r2SCAN+rVV10 predicts that LuThO3Br [P4/nmm] has a low-frequency dielectric constant of 21.3.